Computed values

Calculations on B1 Ta1 W1 (space group Cmcm, #63) with PBE yield a bulk modulus of 294 GPa.

With r2SCAN, we obtain for Al1 Cu1 Ti1 (space group F-43m, #216) a polycrystalline longitudinal sound velocity of 6.522 km s⁻¹, an isotropic aggregate V_S of 3.625 km s⁻¹ and an elastic Debye temperature θ_D of 476.2 K.

With r2SCAN, we obtain for Bi2 O4 Pb2 Te1 (space group I4/mmm, #139) a crystal density of 9.13 g/cm³, an energy relative to the most stable decomposition products of 19 meV/atom and a cohesive energy E_c of 3.73 eV/atom.

With r2SCAN, we obtain for Ti2Cd2N (space group P-3m1) a crystal density of 7.18 g/cm³, an energy relative to the most stable decomposition products of -23 meV/atom, a cohesive energy E_c of 4.17 eV/atom and a density of states at the Fermi level of 0.44 per eV per atom.

Calculations on Al1 As1 In2 P2 (space group P3m1, #156) with PBEsol yield a crystal density of 4.450 g/cm³, an average nearest-neighbor distance of 2.465 angstrom, an a-axis length of 4.109 angstrom, a cell parameter along the c axis of 10.04 angstrom and a mean In-site bond distance (CN = 4) of 2.543 angstrom.

With LAK, we obtain for La1 Lu1 Nb1 O8 Ta1 (space group P2, #3) (-2% biaxial strain in the (010) plane) a harmonic mean of the directional hole effective masses of 2.050 m0.

With r2SCAN, we obtain for rhodplumsite (Rh3Pb2S2) a crystal density of 9.82 g/cm³, an energy relative to the most stable decomposition products of -57 meV/atom, a cohesive energy E_c of 4.45 eV/atom and a density of states at the Fermi level of 0.50 per eV per atom. As measured, Rh3Pb2S2 (R-3m) has a density of 9.85 g/cm³ (rhodplumsite).

With PBEsol, we obtain for H3 I1 Na4 (space group Pm-3m, #221) a relative permittivity ε_r (electronic contribution, averaged over directions) of 3.346, a n_avg (long-wavelength limit, mean over directions) of 1.829 and a n_e − n_o of 0.000.